Task: estimate the r2SCAN+rVV10 with HSE06 band edges result for Ba vacancy in BaYCuTe2Se (Cmcm) (in the growth that favours it most).
Answer: defect formation energy at mid-gap 0.86 eV

Task: estimate the r2SCAN with HSE06 band edges result for F incorporated on the O sublattice in scheelite-type CaO$_4$Se (μ$_i$ fixed by the host's decomposition phases).
Answer: defect formation energy at mid-gap 1.17 eV

Task: estimate the r2SCAN with HSE06 band edges result for N incorporated on the O sublattice in Ag$_2$O$_3$ (#43) (Wyckoff position 16b (0.02, 0.33, 0.12), chemical potentials fixed by the host's decomposition products).
Answer: defect formation energy at mid-gap 4.32 eV

Q: What does r2SCAN with HSE06 band edges give for Li incorporated on the Mg sublattice in Mg$_5$O$_6$Zn (#12) (Wyckoff position 4g (0, 0.33, 0), chemical potential limit giving the lowest defect formation energy) (remark: further charges may be stable)?
A: The defect formation energy at mid-gap is -0.60 eV.

Q: What does r2SCAN with HSE06 band edges give for a P self-interstitial in MgP$_2$Si (#33) (at the allowed chemical potentials that minimize its formation energy) (remark: further charges may be stable)?
A: The defect formation energy at mid-gap is 2.35 eV.

Task: estimate the r2SCAN with HSE06 band edges result for Fe incorporated on the Si sublattice in BaN$_2$Si (#64) (at the allowed chemical potentials that minimize its formation energy).
Answer: defect formation energy at mid-gap 0.95 eV

Q: What does r2SCAN with HSE06 band edges give for Al incorporated on the Zn sublattice in chalcopyrite N$_2$SnZn (μ$_i$ fixed by the host's decomposition phases)?
A: The defect formation energy at mid-gap is -0.49 eV.

Q: What does r2SCAN+rVV10 with HSE06 band edges give for an O self-interstitial in anti-CdCl2-type Cs$_2$O (at the allowed chemical potentials that minimize its formation energy) (remark: further charges may be stable)?
A: The defect formation energy at mid-gap is 0.29 eV.